First-principles data

Within r2SCAN meta-GGA, tin(IV) oxide (Ama2, orthorhombic) is found to have a volume of the conventional unit cell of 545.1 Å³ and a number of formula units Z of 8.
Ca38Mn7Bi15N15 (C2/m) was studied in r²SCAN+rVV10, where its volume of the conventional unit cell equals 3262 Å³, its number of formula units Z equals 2 and its volume per atom equals 21.75 Å³.
Y₃CoAl₃ (Cmcm, orthorhombic) was studied in r2SCAN meta-GGA, where its volume of the conventional unit cell equals 625.0 Å³, its number of formula units Z equals 4 and its volume per atom equals 22.32 Å³.
Within r²SCAN+D3(BJ), Ta2CTe2 (R-3m) is found to have a volume of the conventional unit cell (hexagonal axes, 15 atoms) of 298.9 Å³.
Within r²SCAN+rVV10, VTc2O9 (Cmc21) is found to have a volume of the conventional unit cell of 704.2 Å³ and a number of formula units Z of 4.
Ca₂AgSn (Fm3̄m, cubic) was studied in DFT-LDA, where its volume of the conventional unit cell (Z = 4) equals 390.8 Å³.
Within GGA-PBE, Fe₄AuC₂P (I4/mcm, tetragonal) is found to have a volume of the conventional unit cell of 344.3 Å³ and a number of atoms in the cell of 32.
Within DFT-LDA, BaAgAlH₆ (F4̄3m, cubic) is found to have a volume of the conventional unit cell of 443.3 Å³, a number of atoms in the cell of 36 and a volume per atom of 12.31 Å³.
PtNi₃Al₄ (P4/mmm, tetragonal) was studied in GGA-PBEsol, where its volume of the conventional unit cell equals 99.44 Å³ and its number of atoms in the cell equals 8.
Within r2SCAN meta-GGA, Sn₂Sb₂Te₃Se₂ (Cm, monoclinic) is found to have a volume of the conventional unit cell (18 atoms) of 575.4 Å³.
In₃AlP₄ (P3m1, trigonal) was studied in DFT-LDA, where its volume of the conventional unit cell (8 atoms) equals 188.6 Å³ and its volume per atom equals 23.58 Å³.
D022 VAl3 (I4/mmm) was studied in r²SCAN+rVV10, where its volume of the conventional unit cell equals 115.0 Å³ and its number of atoms in the cell equals 8.
Within MACE-MPA-0+D3(BJ) (machine-learned potential), MgZn₃O₄ (P3m1, trigonal) is found to have a volume of the conventional unit cell (16 atoms) of 193.3 Å³.
Sr₂P₂S₆ (P2₁/c, monoclinic) was studied in r²SCAN+rVV10, where its volume of the conventional unit cell equals 472.4 Å³ and its number of formula units Z equals 2.
LaPr₃Ga₄O₁₂ (Pm, monoclinic) was studied in r2SCAN meta-GGA, where its volume of the conventional unit cell (20 atoms) equals 234.6 Å³.
Within r2SCAN meta-GGA, Li2TlBiMgSe4 (R3m) is found to have a volume of the conventional unit cell (hexagonal axes, 27 atoms) of 673.9 Å³.
Within MACE-MPA-0+D3(BJ) (machine-learned potential), Na₄SnPb₃Br₁₂ (I4/m, tetragonal) is found to have a volume of the conventional unit cell of 1445 Å³ and a number of atoms in the cell of 40.
LiCuHgSiS₄ (I4̄, tetragonal) was studied in HSE12s, where its volume of the conventional unit cell (16 atoms) equals 319.6 Å³ and its volume per atom equals 19.97 Å³.
WZnGa₂ (I4/mmm, tetragonal) was studied in r²SCAN+rVV10, where its volume of the conventional unit cell (8 atoms) equals 115.3 Å³.
Within PET-OMat-S (machine-learned potential), In₃Au (Fm3̄m, cubic) is found to have a volume of the conventional unit cell of 402.4 Å³ and a number of formula units Z of 4.
Within PET-OMAD-S (machine-learned potential), Nb₆PdPt (Pm3̄, cubic) is found to have a volume of the conventional unit cell of 135.2 Å³ and a number of formula units Z of 1.
Within r2SCAN meta-GGA, LiLu₂Mg₂AsS₄ (C2/m, monoclinic) is found to have a volume of the conventional unit cell (Z = 2) of 394.8 Å³.
Within r2SCAN meta-GGA, GaAlN₂ (P3m1, trigonal) is found to have a volume of the conventional unit cell of 43.58 Å³ and a number of formula units Z of 1.
NaSmS2 (P4/mmm) was studied in PET-OMat-S (machine-learned potential), where its volume of the conventional unit cell equals 92.26 Å³ and its number of formula units Z equals 1.
CoAu₃Ta₄ (P3̄m1, trigonal) was studied in DFT-LDA, where its volume of the conventional unit cell (8 atoms) equals 145.6 Å³.
Within SOGGA11, YC (Fm-3m) is found to have a volume of the conventional unit cell of 131.6 Å³, a number of formula units Z of 4 and a volume per atom of 16.44 Å³.
Within PET-OMAD-S (machine-learned potential), Na₈Mg₃InPb₄ (P6̄m2, hexagonal) is found to have a volume of the conventional unit cell (Z = 1) of 461.1 Å³.
Within r2SCAN meta-GGA, Pd3Si (Pnma) is found to have a volume of the conventional unit cell of 232.2 Å³, a number of atoms in the cell of 16 and a volume per atom of 14.51 Å³.
Within r²SCAN+U, Ba₂Fe₆O₁₁ (Pnnm, orthorhombic) is found to have a volume of the conventional unit cell of 1070 Å³ and a number of atoms in the cell of 76.
Within PET-OMAD-S (machine-learned potential), SrAu₅ (F4̄3m, cubic) is found to have a volume of the conventional unit cell (Z = 4) of 474.1 Å³ and a volume per atom of 19.76 Å³.
Within GGA-PBEsol, β-trisilicon tetranitride (P6₃/m, hexagonal) is found to have a volume of the conventional unit cell of 147.9 Å³ and a number of atoms in the cell of 14.
Within r²SCAN+rVV10, Pb3Bi24ThTe12Se12S4 (Cm) is found to have a volume of the conventional unit cell of 3560 Å³, a number of atoms in the cell of 112 and a volume per atom of 31.79 Å³.